Computed values

Formula  Symmetry  System  Functional  Remark  Result
monoclinic ZrO$_2$  P2$_1$/c, monoclinic  F–F complex (F$_\text{i}$–F$_\text{O}$)  r²SCAN  F_O–F_i can rearrange into a lower defect; the host may rearrange around F_i(0); F_i can rearrange into a lower defect  E$_b$ for (F$_\text{O}$–F$_\text{i}$)$^{+1}$ from F$_\text{O}^{+1}$ + F$_\text{i}^{0}$ (energy released on pairing) 0.09 eV
C  Fd-3m  N on C's site next to interstitial H  HSE06  -  E$_b$ for Fermi energy at the valence band edge (energy released on pairing) -0.22 eV; E$_b$ for Fermi energy at mid-gap (energy released on pairing) 3.16 eV; E$_b$ for Fermi energy at the conduction band edge (energy released on pairing) 1.85 eV; E$_b$ for neutral defects (energy released on pairing) 3.94 eV
diamond cubic Si  Fd-3m  Ge on Si's site next to interstitial Cu  HSE06  -  E$_b$ for (Ge$_\text{Si}$–Cu$_\text{i}$)$^{+1}$ from Ge$_\text{Si}^{0}$ + Cu$_\text{i}^{+1}$ (energy released on pairing) 0.00 eV; E$_b$ for (Ge$_\text{Si}$–Cu$_\text{i}$)$^{0}$ from Ge$_\text{Si}^{0}$ + Cu$_\text{i}^{0}$ (energy released on pairing) -0.01 eV
ordered Hf$_{0.5}$Zr$_{0.5}$O$_2$  Pc, monoclinic  La–Al complex (La$_\text{Zr}$–Al$_\text{Hf}$), an ordered alloy  HSE06  Al_Hf–La_Zr can rearrange into a lower defect  E$_b$ for (Al$_\text{Hf}$–La$_\text{Zr}$)$^{-2}$ from Al$_\text{Hf}^{-1}$ + La$_\text{Zr}^{-1}$ (energy released on pairing) 0.13 eV
m-HfO$_2$  -  vacancy–Nb complex (V$_\text{O}$–Nb$_\text{Hf}$)  r²SCAN  -  E$_b$ for (Nb$_\text{Hf}$–V$_\text{O}$)$^{-3}$ from Nb$_\text{Hf}^{-1}$ + V$_\text{O}^{-2}$ (energy released on pairing) 0.66 eV
Si$_2$N$_2$O  Cmc2$_1$, orthorhombic  vacancy–vacancy complex (V$_\text{Si}$–V$_\text{N}$)  PBE0  v_N–v_Si(-2) can rearrange into a lower defect; v_N–v_Si can rearrange into a lower defect; v_N(0) can rearrange into a lower defect; v_N can rearrange into a lower defect; the host may rearrange around v_Si(-2); v_Si can rearrange into a lower defect  E$_b$ for (V$_\text{N}$–V$_\text{Si}$)$^{-2}$ from V$_\text{N}^{0}$ + V$_\text{Si}^{-2}$ (energy released on pairing) 5.04 eV
wurtzite ZnO  P6$_3$mc, hexagonal  Cl–Ag complex (Cl$_\text{O}$–Ag$_\text{Zn}$)  HSE06  -  E$_b$ for (Ag$_\text{Zn}$–Cl$_\text{O}$)$^{+1}$ from Ag$_\text{Zn}^{0}$ + Cl$_\text{O}^{+1}$ (energy released on pairing) 0.42 eV; E$_b$ for (Ag$_\text{Zn}$–Cl$_\text{O}$)$^{0}$ from Ag$_\text{Zn}^{-1}$ + Cl$_\text{O}^{+1}$ (energy released on pairing) 0.81 eV
fluorite CaF$_2$  -  Y–Y complex (Y$_\text{Ca}$–Y$_\text{Ca}$)  r²SCAN  the host may rearrange around Y_Ca–Y_Ca(-2); the host may rearrange around Y_Ca(-1)  E$_b$ for (Y$_\text{Ca}$–Y$_\text{Ca}$)$^{-2}$ from Y$_\text{Ca}^{-1}$ + Y$_\text{Ca}^{-1}$ (energy released on pairing) 0.52 eV
wurtzite GaN  P6$_3$mc, hexagonal  Ga–P complex (Ga$_\text{i}$–P$_\text{N}$)  HSE06  -  E$_b$ for (P$_\text{N}$–Ga$_\text{i}$)$^{+3}$ from P$_\text{N}^{0}$ + Ga$_\text{i}^{+3}$ (energy released on pairing) 0.58 eV; E$_b$ for (P$_\text{N}$–Ga$_\text{i}$)$^{+1}$ from P$_\text{N}^{0}$ + Ga$_\text{i}^{+1}$ (energy released on pairing) 0.63 eV
β-Si$_3$N$_4$  -  O–vacancy complex (O$_\text{i}$–V$_\text{Si}$)  HSE06  v_Si–O_i(-2) can rearrange into a lower defect; v_Si–O_i can rearrange into a lower defect; v_Si can rearrange into a lower defect  E$_b$ for (V$_\text{Si}$–O$_\text{i}$)$^{-2}$ from V$_\text{Si}^{-2}$ + O$_\text{i}^{0}$ (energy released on pairing) 1.58 eV
wurtzite AlN  -  vacancy–Y complex (V$_\text{N}$–Y$_\text{Al}$)  HSE06  -  E$_b$ for Fermi energy at the valence band edge (energy released on pairing) 1.03 eV; E$_b$ for Fermi energy at mid-gap (energy released on pairing) 0.83 eV; E$_b$ for Fermi energy at the conduction band edge (energy released on pairing) 1.96 eV; E$_b$ for neutral defects (energy released on pairing) 1.31 eV
rutile GeO2  P42/mnm  As on Ge's site next to F on O's site  PBE0  -  E$_b$ for (As$_\text{Ge}$–F$_\text{O}$)$^{+2}$ from As$_\text{Ge}^{+1}$ + F$_\text{O}^{+1}$ (energy released on pairing) -0.55 eV; E$_b$ for (As$_\text{Ge}$–F$_\text{O}$)$^{0}$ from As$_\text{Ge}^{-1}$ + F$_\text{O}^{+1}$ (energy released on pairing) 1.26 eV
bixbyite In$_2$O$_3$  Ia$\bar{3}$, cubic  O–Hf complex (O$_\text{i}$–Hf$_\text{In}$)  HSE06  -  E$_b$ for Fermi level at the host's own trapped hole's level (energy released on pairing) -0.63 eV; E$_b$ for Fermi energy at mid-gap (energy released on pairing) 0.64 eV; E$_b$ for Fermi energy at the conduction band edge (energy released on pairing) 1.43 eV; E$_b$ for neutral defects (energy released on pairing) 0.85 eV
4H-SiC  -  F–vacancy complex (F$_\text{i}$–V$_\text{Si}$)  HSE06  v_Si–F_i can rearrange into a lower defect; v_Si can rearrange into a lower defect  E$_b$ for Fermi energy at mid-gap (energy released on pairing) 3.39 eV; E$_b$ for neutral defects (energy released on pairing) 5.24 eV
rhombohedral LaAlO3  R-3c  F on O's site next to Mg on Al's site  r²SCAN  a level of F_O–Mg_Al may be missing  E$_b$ for (F$_\text{O}$–Mg$_\text{Al}$)$^{0}$ from F$_\text{O}^{+1}$ + Mg$_\text{Al}^{-1}$ (energy released on pairing) 0.41 eV
theta-Al$_2$O$_3$  -  vacancy–vacancy complex (V$_\text{O}$–V$_\text{Al}$)  HSE06  v_Al(+2) can rearrange into a lower defect; the host may rearrange around v_Al(+2)  E$_b$ for Fermi energy at the valence band edge (energy released on pairing) 0.66 eV